Calculated properties

We ran r2SCAN+rVV10 on Sb3AsS6 (space group P-1) and found that its magnetic moment is 0.00 μB per formula unit.
We ran r²SCAN on Y4Se3S (space group I4/mmm) and found that its magnetic moment is 0.00 μB per formula unit.
We ran GGA-PBEsol on As4Fe4LiU (space group No. 65) (remark: doubtful; another spin order may be lower) and found that its magnetic moment is 1.56 μB per formula unit.
When BaPt2Al4Sn (space group P4mm) is calculated with r²SCAN, the magnetic moment is 0.00 μB per formula unit.
When CuInMn2S4 (space group No. 121) is calculated with r²SCAN, the magnetic moment is 0.00 μB per formula unit.
When CsEuO8Te3 (space group No. 2) is calculated with r²SCAN, the magnetic moment is 6.00 μB per formula unit.
We ran r2SCANh on Cs8In6O26Si7 (space group No. 1) and found that its magnetic moment is 0.00 μB per formula unit.
When BaO3Te (space group No. 11) is calculated with r2SCAN+D3, the magnetic moment is 0.00 μB per formula unit.
We ran HSE on T-phase BiFeO3 and found that its magnetic moment is 0.00 μB per formula unit.
When NdVO3 (space group P21/m) is calculated with r2SCAN+U (remark: 4f moments left out), the magnetic moment is 0.00 μB per formula unit.
We ran r²SCAN on CCr2Si2U (space group No. 123) and found that its magnetic moment is 0.00 μB per formula unit.
When O3RbTe (space group No. 9) is calculated with r²SCAN, the magnetic moment is 0.00 μB per formula unit.